Calculated properties

Q: What does r2SCAN+rVV10 give for Cs4ZrTe4 (space group P-1)?
A: The shear modulus is 4 GPa and the modulus of elasticity is 10 GPa.

Q: What does r²SCAN give for Fe4RuTa5 (space group P4/mmm, #123)?
A: The shear modulus is 85.3 GPa, the modulus of elasticity is 227 GPa, the Poisson's ratio ν is 0.33, the crystal density is 13.9 g/cm3, the bulk modulus is 221 GPa and the Ranganathan–Ostoja-Starzewski anisotropy index is 0.05.

Task: estimate the r²SCAN result for Pd2CuAl (space group I4/mmm).
Answer: shear modulus 65.0 GPa, modulus of elasticity 174 GPa, Poisson's ratio ν 0.34, crystal density 9.28 g/cm3, bulk modulus 177 GPa and Ranganathan–Ostoja-Starzewski anisotropy index 1.4

Q: What does r2SCAN+rVV10 give for S6TaZr2 (space group C2/m, #12)?
A: The shear modulus is 28.5 GPa, the modulus of elasticity is 69.4 GPa, the Poisson's ratio ν is 0.22, the crystal density is 4.75 g/cm3, the bulk modulus is 32.6 GPa and the Ranganathan–Ostoja-Starzewski anisotropy index is 4.7.

Q: What does r²SCAN give for BNaO3Sr (space group P21/c, #14)?
A: The shear modulus is 40.3 GPa, the modulus of elasticity is 104 GPa, the Poisson's ratio ν is 0.29, the crystal density is 3.86 g/cm3, the bulk modulus is 78.8 GPa and the Ranganathan–Ostoja-Starzewski anisotropy index is 1.0.
When it is measured, the density is 3.824 g/cm³ (X-ray density, powder X-ray diffraction).

Task: estimate the r²SCAN result for Zn3Zr5 (space group P4/mmm, #123).
Answer: shear modulus 43.4 GPa, modulus of elasticity 115 GPa, Poisson's ratio ν 0.32, crystal density 6.81 g/cm3, bulk modulus 106 GPa and Ranganathan–Ostoja-Starzewski anisotropy index 1.9

Q: What does r²SCAN give for Nb6PbTe8 (space group P-3, #147)?
A: The shear modulus is 45 GPa and the modulus of elasticity is 112 GPa.

Task: estimate the r²SCAN result for Hf4CuAg (space group P4/mmm).
Answer: shear modulus 57.3 GPa, modulus of elasticity 149 GPa, Poisson's ratio ν 0.30, crystal density 12.6 g/cm3, bulk modulus 122 GPa and Ranganathan–Ostoja-Starzewski anisotropy index 0.46

Task: estimate the r²SCAN result for BaSr2Ag4 (space group Immm).
Answer: shear modulus 15.0 GPa, modulus of elasticity 39.0 GPa, Poisson's ratio ν 0.30, crystal density 5.71 g/cm3, bulk modulus 32.2 GPa and Ranganathan–Ostoja-Starzewski anisotropy index 0.23

Q: What does r2SCAN+rVV10 give for Ni4GaGe (space group Pmc21)?
A: The shear modulus is 72 GPa and the modulus of elasticity is 193 GPa.

Task: estimate the r2SCAN+U result for MgFeIn4O8 (space group P2221).
Answer: shear modulus 51 GPa and modulus of elasticity 138 GPa

Task: estimate the r²SCAN result for BiO7Ru2Y (space group Imma, #74).
Answer: shear modulus 88 GPa and modulus of elasticity 228 GPa